DFT results

Nb2PtS5 [#12] was studied in DFT (r2SCAN), where its density of electronic states at ε_F equals 0.12 per eV per atom.
Li3ZnGa [#11] was studied in DFT (r2SCAN), where its density of electronic states at ε_F equals 0.23 per eV per atom.
Within DFT (r2SCAN), Ca2Rh2Al [#71] is found to have a density of electronic states at ε_F of 0.42 per eV per atom.
Ba2InBi3 [#62] was studied in r²SCAN+rVV10, where its density of electronic states at ε_F equals 0.27 per eV per atom.
Y4SnBiSe2 [#10] was studied in r²SCAN+rVV10, where its density of electronic states at ε_F equals 0.26 per eV per atom.
Within DFT (r2SCAN), Eu3Ga2P4 [#15] is found to have a density of electronic states at ε_F of 0.064 per eV per atom.
Within DFT (r2SCAN), SrMg2Al9 [#166] is found to have a density of electronic states at ε_F of 0.44 per eV per atom.
LaFeIn5 [#123] was studied in DFT (r2SCAN), where its density of electronic states at ε_F equals 0.35 per eV per atom.
Within DFT (r2SCAN), Hf6ZnSb2 [P-62m] is found to have a density of electronic states at ε_F of 0.38 per eV per atom.
Within DFT (r2SCAN), Hf2PdSb3 [#115] is found to have a density of electronic states at ε_F of 0.45 per eV per atom.
Within DFT (r2SCAN), Mn2Pt9As [#123] is found to have a density of electronic states at ε_F of 0.66 per eV per atom.
ZrZn2Si [P4/mmm] was studied in DFT (r2SCAN), where its density of electronic states at ε_F equals 0.24 per eV per atom.